CaC2-type BaO2 / r²SCAN / energy above hull (E_hull): 0.0 meV atom⁻¹ / crystal binding energy relative to isolated atoms: 4.66 eV/atom / theoretical density: 5.65 g/cm3; vs measured: density = 5.43 g/cm³ (tetragonal)
MgZnS2 in P-4m2 / r²SCAN / energy above hull (E_hull): 31 meV atom⁻¹ / crystal binding energy relative to isolated atoms: 3.57 eV/atom / theoretical density: 3.03 g/cm3
C10H20N2O2 in P-1 / r2SCAN+rVV10 / energy above hull (E_hull): 69 meV atom⁻¹ / crystal binding energy relative to isolated atoms: 4.39 eV/atom / theoretical density: 1.21 g/cm3
ThTlLiCl6 in No. 163 / r2SCAN+rVV10 / energy above hull (E_hull): 64 meV atom⁻¹ / crystal binding energy relative to isolated atoms: 4.16 eV/atom / theoretical density: 3.99 g/cm3 / formation energy E_f calculated with spin–orbit coupling (SOC): -2.120 eV/atom
Sr2FeSbO6 in C2/m / r2SCAN+U / energy above hull (E_hull): 0.0 meV atom⁻¹ / theoretical density: 5.97 g/cm3 / formation energy E_f calculated with spin–orbit coupling (SOC): -2.459 eV/atom
CuRbSb2Cl8 in No. 2 / r2SCAN+rVV10 / energy above hull (E_hull): 42 meV atom⁻¹ / crystal binding energy relative to isolated atoms: 2.96 eV/atom / theoretical density: 3.21 g/cm3 / formation energy E_f calculated with spin–orbit coupling (SOC): -1.197 eV/atom
IrSbBr6 in No. 5 / r2SCAN+rVV10 / energy above hull (E_hull): 41 meV atom⁻¹ / crystal binding energy relative to isolated atoms: 2.89 eV/atom / theoretical density: 5.46 g/cm3 / formation energy E_f calculated with spin–orbit coupling (SOC): -0.479 eV/atom
Cs2S2O3 in No. 14 / r²SCAN / energy above hull (E_hull): 44 meV atom⁻¹ / crystal binding energy relative to isolated atoms: 3.93 eV/atom / theoretical density: 3.70 g/cm3
BaTm2NiO5 in Pnma / r2SCAN+U (remark: 4f levels left out) / energy above hull (E_hull): 0.0 meV atom⁻¹ / theoretical density: 8.63 g/cm3 / total magnetization excluding 4f moments: 0.00 μB per formula unit
SnKCl3 in No. 62 / r2SCAN+rVV10 / energy above hull (E_hull): 2 meV atom⁻¹ / crystal binding energy relative to isolated atoms: 3.33 eV/atom / theoretical density: 3.19 g/cm3 / formation energy E_f calculated with spin–orbit coupling (SOC): -1.662 eV/atom
PaO2Cl in No. 63 / r2SCAN+rVV10 / energy above hull (E_hull): 0.0 meV atom⁻¹ / crystal binding energy relative to isolated atoms: 6.88 eV/atom / theoretical density: 6.35 g/cm3 / formation energy E_f calculated with spin–orbit coupling (SOC): -3.435 eV/atom
RhCa2F8 in No. 12 / r²SCAN / energy above hull (E_hull): 0.0 meV atom⁻¹ / crystal binding energy relative to isolated atoms: 4.62 eV/atom / theoretical density: 3.77 g/cm3
K4AuBr2Cl in P2/m / r2SCAN+rVV10 / energy above hull (E_hull): 43 meV atom⁻¹ / crystal binding energy relative to isolated atoms: 3.06 eV/atom / theoretical density: 3.35 g/cm3 / formation energy E_f calculated with spin–orbit coupling (SOC): -1.568 eV/atom
AmZnCl4 in No. 88 / r2SCAN+rVV10 / energy above hull (E_hull): 22 meV atom⁻¹ / crystal binding energy relative to isolated atoms: 3.60 eV/atom / theoretical density: 5.11 g/cm3 / formation energy E_f calculated with spin–orbit coupling (SOC): -1.966 eV/atom
NpTlCsSe3 in No. 11 / r2SCAN+rVV10 / energy above hull (E_hull): 0.0 meV atom⁻¹ / crystal binding energy relative to isolated atoms: 4.04 eV/atom / theoretical density: 6.80 g/cm3 / formation energy E_f calculated with spin–orbit coupling (SOC): -1.324 eV/atom
Eu3BiV4O16 in C222 / r²SCAN / energy above hull (E_hull): 0.0 meV atom⁻¹ / crystal binding energy relative to isolated atoms: 5.80 eV/atom / theoretical density: 5.55 g/cm3 / formation energy E_f calculated with spin–orbit coupling (SOC): -2.749 eV/atom
Zn2BiNaF8 in No. 65 / r²SCAN / energy above hull (E_hull): 69 meV atom⁻¹ / crystal binding energy relative to isolated atoms: 3.72 eV/atom / theoretical density: 5.16 g/cm3 / formation energy E_f calculated with spin–orbit coupling (SOC): -2.558 eV/atom
C3H8ClNO2 in P21/c / r2SCAN+rVV10 / energy above hull (E_hull): 162 meV atom⁻¹ / crystal binding energy relative to isolated atoms: 4.12 eV/atom / theoretical density: 1.51 g/cm3
Te5Br2 in No. 15 / r2SCAN+rVV10 / energy above hull (E_hull): 62 meV atom⁻¹ / crystal binding energy relative to isolated atoms: 2.31 eV/atom / theoretical density: 5.50 g/cm3 / formation energy E_f calculated with spin–orbit coupling (SOC): -0.096 eV/atom
KRb2SbS4 in No. 121 / r2SCAN+rVV10 / energy above hull (E_hull): 17 meV atom⁻¹ / crystal binding energy relative to isolated atoms: 3.28 eV/atom / theoretical density: 3.15 g/cm3 / formation energy E_f calculated with spin–orbit coupling (SOC): -1.065 eV/atom
Dion–Jacobson Nb3Ca2RbO10 / r²SCAN / energy above hull (E_hull): 46 meV atom⁻¹ / crystal binding energy relative to isolated atoms: 6.30 eV/atom / theoretical density: 4.37 g/cm3
PbC12N4H10Br2 in P-1 / r2SCAN+rVV10 / energy above hull (E_hull): 253 meV atom⁻¹ / crystal binding energy relative to isolated atoms: 4.90 eV/atom / theoretical density: 2.51 g/cm3 / formation energy E_f calculated with spin–orbit coupling (SOC): -0.025 eV/atom
CrLaO3 in No. 221 / r2SCAN+U / energy above hull (E_hull): 40 meV atom⁻¹ / theoretical density: 6.82 g/cm3; vs measured: CrLaO3 (Pnma): density = 6.7 g/cm³
C12H11AgF3N3O3S2 in No. 2 / r2SCAN+rVV10 / energy above hull (E_hull): 291 meV atom⁻¹ / crystal binding energy relative to isolated atoms: 4.75 eV/atom / theoretical density: 2.10 g/cm3
Cm2SnS5 in No. 55 / r²SCAN / energy above hull (E_hull): 0.0 meV atom⁻¹ / crystal binding energy relative to isolated atoms: 4.81 eV/atom / theoretical density: 7.42 g/cm3 / total magnetic moment: 0.00 μB per formula unit / formation energy E_f calculated with spin–orbit coupling (SOC): -1.587 eV/atom
C24H22Br6N4O2Pt in P-1 / r2SCAN+rVV10 / energy above hull (E_hull): 202 meV atom⁻¹ / crystal binding energy relative to isolated atoms: 4.87 eV/atom / theoretical density: 2.64 g/cm3 / formation energy E_f calculated with spin–orbit coupling (SOC): -0.183 eV/atom
MnCoMg14O16 in No. 47 / r2SCAN+U / energy above hull (E_hull): 8 meV atom⁻¹ / theoretical density: 3.90 g/cm3
Sc2CeCs3Te6 in No. 12 / r2SCAN+rVV10 / energy above hull (E_hull): 15 meV atom⁻¹ / crystal binding energy relative to isolated atoms: 4.05 eV/atom / theoretical density: 5.12 g/cm3 / formation energy E_f calculated with spin–orbit coupling (SOC): -1.528 eV/atom
Hg2AsBr in Pmma / r2SCAN+rVV10 / energy above hull (E_hull): 26 meV atom⁻¹ / crystal binding energy relative to isolated atoms: 1.75 eV/atom / theoretical density: 7.73 g/cm3 / formation energy E_f calculated with spin–orbit coupling (SOC): -0.253 eV/atom
TcPbNa2Cl8 in No. 10 / r2SCAN+rVV10 / energy above hull (E_hull): 79 meV atom⁻¹ / crystal binding energy relative to isolated atoms: 3.35 eV/atom / theoretical density: 3.35 g/cm3 / formation energy E_f calculated with spin–orbit coupling (SOC): -1.443 eV/atom
ULiSb2S6 in No. 14 / r2SCAN+rVV10 / energy above hull (E_hull): 65 meV atom⁻¹ / crystal binding energy relative to isolated atoms: 4.05 eV/atom / theoretical density: 4.70 g/cm3 / formation energy E_f calculated with spin–orbit coupling (SOC): -0.890 eV/atom
TbPr2Na3Te6 in No. 12 / r2SCAN+rVV10 (remark: 4f levels left out) / energy above hull (E_hull): 2 meV atom⁻¹ / theoretical density: 5.41 g/cm3 / formation energy E_f calculated with spin–orbit coupling (SOC): -1.560 eV/atom